DFT results

We ran r²SCAN+rVV10 on K2Cd2Te3 (space group P41212) and found that its unit cell volume (Z = 4) is 985.9 Å³ and its volume per atom is 35.21 Å³.
We ran r2SCAN on SrMg2Bi2 (space group Fmmm) and found that its unit cell volume (20 atoms) is 622.2 Å³ and its volume per atom is 31.11 Å³.
When HfIrSb (space group P-42m, no. 111) is calculated with HSE06, the unit cell volume (12 atoms) is 254.1 Å³.
When CsI2Cl (space group R-3m, no. 166) is calculated with TM, the unit-cell volume (hexagonal axes) is 499.8 Å³ and the number of formula units Z is 3.
When InAlSb2 (space group P-4m2, no. 115) is calculated with vdW-DF-cx, the unit-cell volume is 130.1 Å³ and the number of formula units Z is 1.
When CdZnSe2 (space group P-4m2) is calculated with r²SCAN+rVV10, the unit-cell volume is 94.72 Å³ and the number of formula units Z is 1.
We ran PBE on CdZnO2 (space group P-4m2) and found that its unit cell volume is 57.61 Å³ and its number of formula units Z is 1.
We ran LDA on B82-Zr2Al and found that its unit cell volume is 117.1 Å³ and its number of atoms in the cell is 6.
When Y2SCl2 (space group R-3m, no. 166) is calculated with r²SCAN+D4, the unit-cell volume (hexagonal axes, 15 atoms) is 361.8 Å³ and the volume per atom is 24.12 Å³.
When chalcopyrite CdSnP2 (space group I-42d) is calculated with vdW-DF3-opt1, the unit-cell volume (Z = 4) is 404.5 Å³.
We ran PBEsol on lutetium tantalate (space group Cmc21, no. 36) and found that its unit cell volume is 312.2 Å³, its number of atoms in the cell is 24 and its volume per atom is 13.01 Å³.
When niobium ditelluride (space group R-3c, no. 167) is calculated with r²SCAN+D4, the cell volume V (hexagonal axes) is 6770 Å³, the number of atoms in the cell is 234 and the volume per atom is 28.93 Å³.
When magnesium hexafluorostannate (space group P312, no. 149) is calculated with PBEsol+D3(BJ), the unit cell volume (8 atoms) is 98.30 Å³.
We ran r2SCAN on InAl2PAs2 (space group I-4m2, no. 119) and found that its volume of the conventional unit cell is 284.4 Å³, its number of formula units Z is 2 and its volume per atom is 23.70 Å³.
We ran r²SCAN+U on LiV(SO4)2 (space group P1) and found that its unit cell volume (36 atoms) is 447.8 Å³.
When HfTi2ZnGa6Al2 (space group Pmmm, no. 47) is calculated with r2SCAN, the unit cell volume (Z = 1) is 187.4 Å³.
When Nb5Si3 (space group I4/mcm) is calculated with r2SCAN, the conventional cell volume (32 atoms) is 515.4 Å³.
When RuIrO5 (space group Cmcm, no. 63) is calculated with r²SCAN+rVV10, the unit cell volume is 331.8 Å³ and the number of atoms in the cell is 28.
When Ni6InGaN (space group I-4m2, no. 119) is calculated with r2SCAN, the conventional cell volume (Z = 2) is 203.9 Å³ and the volume per atom is 11.33 Å³.
When RbCeVO5 (space group C2/c) is calculated with r2SCAN, the cell volume V (32 atoms) is 553.9 Å³.
We ran LDA on PdPt2NiSi4 (space group Pm, no. 6) and found that its cell volume (Z = 1) is 110.9 Å³.
When CeNpS4 (space group P4/mmm, no. 123) is calculated with r2SCAN, the unit cell volume is 139.0 Å³ and the number of formula units Z is 1.
When MgIn2SiN4 (space group I-42m, no. 121) is calculated with r²SCAN+D3(BJ)-ATM, the volume of the unit cell is 205.5 Å³, the number of atoms in the cell is 16 and the volume per atom is 12.85 Å³.
When Rh3Pt4As10P4 (space group P21/c) is calculated with r2SCAN, the unit cell volume is 718.2 Å³, the number of formula units Z is 2 and the volume per atom is 17.10 Å³.
When FeCoNiAl (space group P4mm, no. 99) is calculated with EAM (force field), the unit cell volume (4 atoms) is 49.14 Å³ and the volume per atom is 12.29 Å³.
We ran r2SCAN on Sr2GeSe4 (space group P21/m) and found that its unit cell volume (Z = 2) is 403.0 Å³ and its volume per atom is 28.78 Å³.
When GdScSi (space group I4/mmm, no. 139) is calculated with MACE-MPA-0 (machine-learned potential), the volume of the conventional unit cell is 276.9 Å³, the number of formula units Z is 4 and the volume per atom is 23.07 Å³.
When Ni3O3(OH) (space group C2/m, no. 12) is calculated with r²SCAN+U, the unit cell volume is 287.7 Å³ and the number of formula units Z is 4.
When Ge2BiSbTe5 (space group Cm, no. 8) is calculated with PBEsol, the conventional cell volume is 552.5 Å³, the number of formula units Z is 2 and the volume per atom is 30.70 Å³.
We ran r2SCAN on AgHf7O16 (space group P1, no. 1) and found that its unit cell volume (24 atoms) is 267.8 Å³.
We ran r2SCAN on Mg2InGa (space group P4/mmm, no. 123) and found that its cell volume V is 82.48 Å³ and its number of formula units Z is 1.
When B1 magnesium telluride is calculated with MS-B86bl, the unit cell volume is 213.4 Å³ and the number of atoms in the cell is 8.